Simulation summary

Ca₃AlO (space group Pm-3m), uniaxial [110] strain of +1%
functional: SOGGA
remark: doubtful: the k-mesh, or the interpolation on it, may be too coarse
elastic strain energy: 0.565 meV/atom
tension-positive uniaxial stress: 0.911 GPa

Ca₂VAsO₇ (space group Cm), +1% strain along [100], no Poisson relaxation
functional: r2SCAN meta-GGA
elastic strain energy: 0.693 meV/atom
tension-positive uniaxial stress: 1.519 GPa

Ba₂In₂O₅ (space group Ima2), uniaxial [100] strain of -1.2%
functional: PET-MAD-S 1.6 (machine-learned potential)
elastic strain energy: 0.653 meV/atom
tension-positive uniaxial stress: -1.060 GPa

Pb₂Sn₂SeTe₃ (space group R3m), biaxial ε_∥ = +0.5%, (0001) plane
functional: r2SCAN meta-GGA
elastic strain energy: 0.841 meV/atom
average in-plane stress (σ_xx + σ_yy)/2 (tensile > 0): 0.394 GPa

K2TaNbO6 (space group Cm), +2% uniaxial strain along [001], other dimensions held
functional: PET-OMAD-S (machine-learned potential)
remark: doubtful
elastic strain energy: 2.789 meV/atom
tension-positive uniaxial stress: 3.083 GPa

MoCo₅ (space group Cmmm), +3% (100) biaxial strain, out-of-plane dimension fixed
functional: MACE-MPA-0 (machine-learned potential)
elastic strain energy: 26.00 meV/atom
average in-plane stress (σ_xx + σ_yy)/2 (tensile > 0): 11.16 GPa

Pd₃In (space group Pm-3m), uniaxial [110] strain of +0.8%
functional: SevenNet-0 (machine-learned potential)
elastic strain energy: 0.326 meV/atom
tension-positive uniaxial stress: 0.773 GPa

FeRhNi₄ (space group Amm2), biaxial ε_∥ = +1%, (001) plane
functional: PET-OMat-S (machine-learned potential)
elastic strain energy: 2.330 meV/atom
average in-plane stress (σ_xx + σ_yy)/2 (tensile > 0): 3.180 GPa

Pb2SiGe2 (space group Cm), +1% uniaxial strain along [100]
functional: r2SCAN meta-GGA
elastic strain energy: 0.602 meV/atom
tension-positive uniaxial stress: 0.755 GPa

rhombohedral perovskite LaGaO₃, biaxial ε_∥ = +3.6%, (0001) plane
functional: PET-OMat-S (machine-learned potential)
elastic strain energy: 31.59 meV/atom
average in-plane stress (σ_xx + σ_yy)/2 (tensile > 0): 11.08 GPa

Cd₃Zn₃S₂Te₄ (space group P3m1), shear strain of +3.38% between the [1-100] and [0001] directions
functional: DFT (PBEsol)
elastic strain energy: 1.393 meV/atom
σ_shear: 0.482 GPa

zinc-blende GaAs (space group F-43m), +3.6% strain along [111], no Poisson relaxation
functional: PET-OMat-S+D3(BJ) (machine-learned potential)
elastic strain energy: 12.02 meV/atom
tension-positive uniaxial stress: 4.524 GPa